Calculated properties

When CaGe₆Mn₆ in P6/mmm, hexagonal is calculated with r2SCAN meta-GGA, the normalized volume derivative of the magnetic moment, (V/M)(dM/dV) is 1.15 and the bulk modulus is 114 GPa.
When Cu₄Fe₂O₁₅Sr₄Y₂ in Fmmm, orthorhombic is calculated with r2SCAN+U, the normalized volume derivative of the magnetic moment, (V/M)(dM/dV) is 0.30 and the bulk modulus is 137 GPa.
We ran r2SCAN meta-GGA on FeHf₂Pd₉ in P4/mmm, tetragonal and found that its normalized volume derivative of the magnetic moment, (V/M)(dM/dV) is 0.15 and its bulk modulus is 190 GPa.
We ran r2SCAN meta-GGA on Cu₂NbNi₉ in P4/mmm, tetragonal and found that its normalized volume derivative of the magnetic moment, (V/M)(dM/dV) is 1.00 and its bulk modulus is 212 GPa.
We ran r2SCAN meta-GGA on YScGa in P-62m and found that its normalized volume derivative of the magnetic moment, (V/M)(dM/dV) is 0.21 and its bulk modulus is 68.5 GPa.
When CaMn₃O₆ in Cmc2₁, orthorhombic is calculated with r2SCAN+U, the normalized volume derivative of the magnetic moment, (V/M)(dM/dV) is 0.16 and the bulk modulus is 97.1 GPa.
When Pt₆RhSn in P4/mmm, tetragonal is calculated with r2SCAN meta-GGA, the normalized volume derivative of the magnetic moment, (V/M)(dM/dV) is 3.00 and the bulk modulus is 236 GPa.
When PtSc6O12 in R-3 is calculated with r2SCAN meta-GGA, the normalized volume derivative of the magnetic moment, (V/M)(dM/dV) is 0.10 and the bulk modulus is 172 GPa.
When Cu₆MnZn in C2/m, monoclinic is calculated with r2SCAN meta-GGA, the normalized volume derivative of the magnetic moment, (V/M)(dM/dV) is 0.36 and the bulk modulus is 143 GPa.
When Zr2Cr3Ir in Cmcm is calculated with r2SCAN meta-GGA, the normalized volume derivative of the magnetic moment, (V/M)(dM/dV) is 2.14 and the bulk modulus is 132 GPa.
When As₂V₃ in P4/m, tetragonal is calculated with r2SCAN meta-GGA, the normalized volume derivative of the magnetic moment, (V/M)(dM/dV) is 2.71 and the bulk modulus is 105 GPa.
When Co₅Sc₄Ti in P4/mmm, tetragonal is calculated with r2SCAN meta-GGA, the normalized volume derivative of the magnetic moment, (V/M)(dM/dV) is 2.07 and the bulk modulus is 111 GPa.
We ran r2SCAN meta-GGA on IrNiScSn in F4̄3m, cubic and found that its normalized volume derivative of the magnetic moment, (V/M)(dM/dV) is 1.50 and its bulk modulus is 166 GPa.
When Co₂N in Cmmm, orthorhombic is calculated with r2SCAN meta-GGA, the normalized volume derivative of the magnetic moment, (V/M)(dM/dV) is 1.93 and the bulk modulus is 229 GPa.
We ran r2SCAN+rVV10 on Fe₂S₃Ta in P2₁/m, monoclinic and found that its normalized volume derivative of the magnetic moment, (V/M)(dM/dV) is 0.35 and its bulk modulus is 28.9 GPa.
We ran r2SCAN meta-GGA on Ti5Co4Au in P4/mmm and found that its normalized volume derivative of the magnetic moment, (V/M)(dM/dV) is 1.79 and its bulk modulus is 157 GPa.